Simulation summary

Calculations on BeZnS2 (space group I-42d) with DFT-PBEsol yield a cell volume of 263.7 Å³, a number of formula units Z of 4 and a volume per atom of 16.48 Å³.

With DFT (r2SCAN), we obtain for Ru2ZrSi (space group Fm-3m) a cell volume of 235.7 Å³, a number of atoms in the cell of 16 and a volume per atom of 14.73 Å³.

With DFT-PBE, we obtain for WPtSi (space group Cmcm) a cell volume (12 atoms) of 181.1 Å³.

Calculations on Li5Tl2 (space group R-3m) with DFT-PBEsol yield a cell volume (hexagonal axes, Z = 3) of 379.7 Å³.

Calculations on K2Pd3Se4 (space group Fmmm) with DFT (r2SCAN) yield a cell volume (Z = 4) of 933.8 Å³.

Calculations on TlRuO4 (space group P21/c) with DFT (r2SCAN) yield a cell volume of 291.6 Å³ and a number of formula units Z of 4.

With DFT (r2SCAN), we obtain for BaAgGa6 (space group P4/mmm) a cell volume of 168.5 Å³, a number of formula units Z of 1 and a volume per atom of 21.06 Å³.

Calculations on Cs2MgSnTe4 (space group I-42m) with DFT (r2SCAN) yield a cell volume (Z = 2) of 645.5 Å³.

With GFN1-xTB (tight binding), we obtain for ordered Al0.25Ga0.75N (space group P3m1) a cell volume (8 atoms) of 102.5 Å³.

With SOGGA, we obtain for Y2TaCo2 (space group Immm) a cell volume (Z = 2) of 184.7 Å³.

With DFT-PBEsol, we obtain for Sc4AlN5 (space group Immm) a cell volume of 212.6 Å³ and a number of formula units Z of 2.

Calculations on CaBSiN (space group P4/nmm) with optB88-vdW yield a cell volume (Z = 2) of 104.2 Å³ and a volume per atom of 13.03 Å³.

Calculations on GeSiO4 (space group P21) with PBE+D3(BJ) yield a cell volume of 159.6 Å³, a number of formula units Z of 2 and a volume per atom of 13.30 Å³.

With DFT-PBE, we obtain for KO (space group Immm) a cell volume of 159.3 Å³ and a number of atoms in the cell of 8.

With hybrid DFT (HSE06), we obtain for In3Al2PAs4 (space group Imm2) a cell volume (20 atoms) of 509.3 Å³ and a volume per atom of 25.47 Å³.

With r2SCAN+rVV10, we obtain for NbSe3Br (space group P-1) a cell volume of 534.6 Å³, a number of atoms in the cell of 20 and a volume per atom of 26.73 Å³.

With HSE12s, we obtain for Sc5SiSe4 (space group I4/m) a cell volume (Z = 2) of 405.2 Å³.

With DFT (r2SCAN), we obtain for SnGe4SSe4 (space group R3m) a cell volume (hexagonal axes) of 725.7 Å³, a number of atoms in the cell of 30 and a volume per atom of 24.19 Å³.

With DFT (r2SCAN), we obtain for Gd2Mo3O12 (space group P213) a cell volume of 1552 Å³ and a number of formula units Z of 4.

With vdW-DF-cx, we obtain for InGeTe (space group R-3m) a cell volume (hexagonal axes) of 554.2 Å³ and a number of atoms in the cell of 18.

With SevenNet-l3i5 (machine-learned potential), we obtain for TiNbMo3Al3 (space group Pmm2) a cell volume (8 atoms) of 128.4 Å³.

Calculations on Ti3O4 (space group Pnma) with r2SCAN+U yield a cell volume (Z = 4) of 266.8 Å³ and a volume per atom of 9.530 Å³.

Calculations on Al3MoRu2 (space group P4/mmm) with SevenNet-0 (machine-learned potential) yield a cell volume (Z = 1) of 85.19 Å³ and a volume per atom of 14.20 Å³.

Calculations on BaScSn (space group P4/nmm) with DFT (LDA) yield a cell volume of 189.5 Å³ and a number of atoms in the cell of 6.